Calculated properties

ZnAl2SiN4 (I-42m) was studied in DFT (LDA), where its cell volume (16 atoms) equals 161.8 Å³.

Within SevenNet-l3i5 (machine-learned potential), MnNi2In (#225) is found to have a cell volume (16 atoms) of 220.8 Å³.

Within MACE-MPA-0 (machine-learned potential), Heusler LiAg2In (Fm-3m) is found to have a cell volume of 292.5 Å³ and a number of formula units Z of 4.

Within r2SCAN+rVV10, LiNbO3-type iron titanium trioxide is found to have a cell volume (hexagonal axes, 30 atoms) of 306.3 Å³.

Within DFT-r2SCAN, K2CaCdBi2 (#115) is found to have a cell volume of 218.9 Å³, a number of atoms in the cell of 6 and a volume per atom of 36.49 Å³.

Within vdW-DF-C09, In2MoO6 (#162) is found to have a cell volume (9 atoms) of 107.8 Å³.

Within DFT-PBEsol, Nb5Sn (P2/m) (remark: doubtful: it relaxed to a cell whose proportions differ from the given one's by over 8%) is found to have a cell volume of 108.1 Å³ and a number of atoms in the cell of 6.

Hf3P4 (#12) was studied in PET-MAD-S 1.6 (machine-learned potential), where its cell volume equals 279.4 Å³ and its number of formula units Z equals 2.

Within MACE-MPA-0 (machine-learned potential), Ca3SnSe4 (#123) is found to have a cell volume (Z = 1) of 216.3 Å³.

NiPdZn5 (#123) was studied in DFT-r2SCAN, where its cell volume (7 atoms) equals 99.47 Å³.

Within DFT-r2SCAN, NaPdAg6 (Fm-3m) is found to have a cell volume of 554.6 Å³ and a number of atoms in the cell of 32.

Within PBE+D3(BJ), 2H-carborundum is found to have a cell volume (Z = 2) of 40.95 Å³.

Pd2VSe6 (C2/m) was studied in r2SCAN+rVV10, where its cell volume equals 368.3 Å³ and its number of atoms in the cell equals 18.

Si5GeP8 (#166) was studied in DFT-HSE06, where its cell volume (hexagonal axes) equals 723.8 Å³ and its number of atoms in the cell equals 42.

RbLaSeTe (#160) was studied in LC-ωPBE, where its cell volume (hexagonal axes, Z = 3) equals 442.1 Å³.

Within DFT-PBEsol, iron(II) pyroborate (Fe2B2O5) (#2) is found to have a cell volume (Z = 2) of 170.1 Å³.

Within DFT-r2SCAN, SiGe (#51) is found to have a cell volume (4 atoms) of 85.45 Å³ and a volume per atom of 21.36 Å³.

AgGeSiP3 (#8) was studied in DFT-r2SCAN, where its cell volume equals 241.3 Å³ and its number of atoms in the cell equals 12.

Within DFT-HSE06, Ge2SeTe (#8) is found to have a cell volume of 203.2 Å³, a number of formula units Z of 2 and a volume per atom of 25.40 Å³.

Fe2O(PO4) (#15) was studied in DFT-HSE06, where its cell volume (Z = 4) equals 358.1 Å³ and its volume per atom equals 11.19 Å³.

Within DFT-r2SCAN, Mn2RuOs (#225) is found to have a cell volume (16 atoms) of 214.7 Å³.

Pd4GaSn (#31) was studied in DFT-r2SCAN, where its cell volume (12 atoms) equals 189.0 Å³ and its volume per atom equals 15.75 Å³.

GaAlN2 (#156) was studied in DFT-PBEsol, where its cell volume (4 atoms) equals 43.70 Å³ and its volume per atom equals 10.92 Å³.

Within rigid-ion Morse (force field), SrCaZr2O6 (P4mm) (remark: doubtful) is found to have a cell volume (10 atoms) of 142.0 Å³ and a volume per atom of 14.20 Å³.

Within DFT-r2SCAN, Mg2La3In (#65) is found to have a cell volume (12 atoms) of 375.6 Å³.

Within r2SCAN+U, SrCrTi(PO4)3 (R3c) is found to have a cell volume (hexagonal axes) of 1403 Å³ and a number of formula units Z of 6.

Pr3ReO8 (P21/c) was studied in DFT-r2SCAN, where its cell volume equals 656.2 Å³ and its number of formula units Z equals 4.

Within DFT-r2SCAN, CuFe2Se4 (#12) is found to have a cell volume (Z = 2) of 256.1 Å³.

Within PET-OMat-S (machine-learned potential), In4PAs2Sb (#160) is found to have a cell volume (hexagonal axes, 24 atoms) of 731.9 Å³.

Within r2SCAN+rVV10, BaAg2SnS4 (I222) is found to have a cell volume (16 atoms) of 395.5 Å³.

Pb4SnSe2Te3 (I4mm) was studied in MACE-MPA-0 (machine-learned potential), where its cell volume (20 atoms) equals 659.3 Å³.

Within DFT-r2SCAN, Sr3Sn2O7 (#63) is found to have a cell volume of 681.6 Å³ and a number of formula units Z of 4.